First-principles data

We ran r²SCAN on NiHfAl glass (atomic ratio Ni:Hf:Al = 52:35:13) (remark: a learned potential made the glass; some cells are partly ordered; this method failed its lab check) and found that its total thermal conductivity κ_tot at 100 K is 1.81 W/(m K), its total thermal conductivity κ_tot at 150 K is 2.54 W/(m K), its total thermal conductivity κ_tot at 200 K is 3.25 W/(m K), its total thermal conductivity κ_tot at 250 K is 3.94 W/(m K), its total thermal conductivity κ_tot at 400 K is 5.99 W/(m K) and its total thermal conductivity κ_tot at 500 K is 7.36 W/(m K).
We ran r²SCAN on amorphous Zr75Mo25 (remark: a learned potential made the glass; this method failed its lab check) and found that its total thermal conductivity κ_tot at 600 K is 11.6 W/(m K).